Computed values

Within DFT-r2SCAN, TiMoCu6 (Pmm2) is found to have a unit cell volume (Z = 1) of 100.9 Å³.

bct In was studied in DFT (LDA), where its volume of the conventional unit cell equals 49.92 Å³, its number of atoms in the cell equals 2 and its volume per atom equals 24.96 Å³.

ZrTi3N4 (Cmmm) was studied in CHGNet 0.3.0 (machine-learned potential), where its cell volume V equals 330.4 Å³ and its number of formula units Z equals 4.

SrSn2S3 (I4/mmm) was studied in DFT-r2SCAN, where its cell volume V equals 308.7 Å³ and its number of atoms in the cell equals 12.